1. Zr3NiIr2Ga3 (P-62m, no. 189): DFT (r2SCAN) occupation n_4s per Ga atom 1.2, normalized first moment of the occupied Ga 4s projected density of states about EF -6.89 eV, occupation n_4p per Ga atom 2.4, normalized first moment of the occupied Ga 4p projected density of states about EF -3.02 eV
2. RbKPbO3 (C2/c): DFT (r2SCAN) occupation n_6p per Pb atom 1.0, centre of gravity of the occupied Pb 6p states with respect to the top of the valence band -2.42 eV, occupation n_2p per O atom 5.0, centre of gravity of the occupied O 2p states with respect to the top of the valence band -1.09 eV
3. Pb4Ti3TeO13 (R3m): DFT (r2SCAN) occupation n_5s per Te atom 0.7, centre of gravity of the occupied Te 5s states with respect to the top of the valence band -10.16 eV, occupation n_5p per Te atom 1.2, centre of gravity of the occupied Te 5p states with respect to the top of the valence band -6.19 eV, occupation n_2p per O atom 4.9, centre of gravity of the occupied O 2p states with respect to the top of the valence band -2.58 eV
4. La6S5 (C2/m, no. 12): r²SCAN+rVV10 occupation n_5d per La atom 2.1, occupation n_4f per La atom 0.2, normalized first moment of the occupied La 4f projected density of states about EF -2.49 eV, occupation n_3p per S atom 4.4, normalized first moment of the occupied S 3p projected density of states about EF -4.63 eV